DFT results

Q: What does r²SCAN+rVV10 give for Al₂ZnI₈ [C2/m]?
A: The principal EFG component V_zz at the Zn site is 3.08 ×10²¹ V/m², the asymmetry parameter of the electric field gradient at Zn is 0.11, the Zn quadrupolar coupling magnitude is 9.09 MHz, the Zn NQR frequency ν_NQR (highest line) is 2.72 MHz, the principal EFG component V_zz at the Al site is 1.05 ×10²¹ V/m² and the asymmetry parameter of the electric field gradient at Al is 0.92.

Q: What does r2SCAN give for the Ga 2p core level of Ga3AlO6 [P-1] (reference: gallium, in space group 64)?
A: The BE relative to the VBM is 1115.54 eV, the core-level shift (CLS) is -0.86 eV, the core-level shift in the initial-state approximation is -3.13 eV and the core-hole screening contribution to the binding energy shift is 2.27 eV.

Q: What does PBEsol+DMFT at 600 K with a fixed double counting give for Ga₃Cr₂Ti₃O [P6₃/mcm] (double counting: fixed, bands: pbesol, kelvin: 600)?
A: The magnetic-ion contribution to the states at the poorer edge of the DMFT gap (0 if there is no gap or a wide band sets it) is 0.00 %.

Task: estimate the PBEsol result for BiRbS₂ [R3m].
Answer: lowest optical phonon frequency at Γ (imaginary shown as negative) 53.51 1/cm, orientation-averaged phonon thermal conductivity at room temperature 1.851 W/mK, lattice thermal conductivity κ_⊥ (normal to c) at room temperature 2.167 W/mK, lattice thermal conductivity in the c direction at room temperature 1.219 W/mK and direction-averaged lattice contribution to the thermal conductivity at room temperature with every element isotopically pure 1.855 W/mK